DFT results

Crystal; Symmetry; Theory; Result
NaLi₃Hf₂N₄; P3m1; r2SCAN; "unit cell volume 110.7 Å³; number of formula units Z 1"
BiFe₁₂O₁₉; Cmcm; r2SCAN+U; unit-cell volume (128 atoms) 1398 Å³
CeB₂C₂; P4/mbm; r2SCAN; "unit cell volume 110.0 Å³; number of formula units Z 2"
Li₂HfTaIrPtGa₂; R3m; HSE06; unit cell volume (hexagonal axes, Z = 3) 355.4 Å³
Co₃Zn₄; I4/mmm; r2SCAN; unit-cell volume (Z = 2) 173.7 Å³
SrCaSn; Pnma; PET-OMAD-S (machine-learned potential); "unit cell volume (Z = 4) 403.1 Å³; volume per atom 33.59 Å³"
Sc₄Fe₂Ga₅; P2/m; r2SCAN; "unit cell volume 193.3 Å³; number of formula units Z 1; volume per atom 17.57 Å³"
WNbMoAl; P4mm; MACE-MPA-0 (machine-learned potential); "unit-cell volume (Z = 1) 64.62 Å³; volume per atom 16.15 Å³"
AgFeSe₂; Pmc2₁; r2SCAN; "conventional cell volume 192.1 Å³; number of formula units Z 2"
IrPt₂Cu₃; Pmmm; SevenNet-l3i5 (machine-learned potential); conventional cell volume (Z = 1) 82.10 Å³
RbLiHfO₃; Cmcm; r2SCAN; conventional cell volume (Z = 4) 340.1 Å³
Nb₈Pb; I4/mmm; PBEsol; "cell volume V 328.2 Å³; number of atoms in the cell 18"